CsK2Bi2Br9 (P321) / r2SCAN+rVV10 / conventional cell volume 519.4 Å³ / number of atoms in the cell 14
orthorhombic Cd₂ZnSe₃ (Imm2) / DFT (PBEsol) / cell volume V 313.7 Å³ / number of atoms in the cell 12
orthorhombic Au₄SnIn (Cmmm) / DFT-LDA (remark: doubtful: it relaxed to a cell whose proportions differ from the given one's by over 8%) / volume of the conventional unit cell 222.9 Å³ / number of atoms in the cell 12
rhombohedral rubidium hexafluorobismuthate (R3̄) / r2SCAN+rVV10 / cell volume (hexagonal axes) 381.4 Å³ / number of formula units Z 3
rutile TaO2 (P42/mnm) / SevenNet-0 (machine-learned potential) / unit cell volume 71.85 Å³ / number of formula units Z 2 / volume per atom 11.98 Å³
cubic Au₃Cu (Pm3̄m) / DFT-LDA / unit-cell volume (Z = 1) 60.83 Å³
O3-type sodium chromium disulfide / DFT-LDA / unit-cell volume (hexagonal axes, 12 atoms) 200.8 Å³
cubic silicon (Ia3̄) / Tersoff (force field) / cell volume V (16 atoms) 293.3 Å³ / volume per atom 18.33 Å³
RbPdTlP2 (Cmcm) / r2SCAN meta-GGA / unit-cell volume 535.2 Å³ / number of formula units Z 4
Zr2CuAl3 (P63/mmc) / r2SCAN meta-GGA / unit cell volume 202.7 Å³ / number of atoms in the cell 12
trigonal CdBeZn₂S₄ (P3m1) / PBEsol+D3(BJ) / cell volume V 149.3 Å³ / number of formula units Z 1 / volume per atom 18.66 Å³
hexagonal ScHfN₂ (P6₃/mmc) / MACE-MPA-0 (machine-learned potential) / volume of the conventional unit cell (8 atoms) 93.35 Å³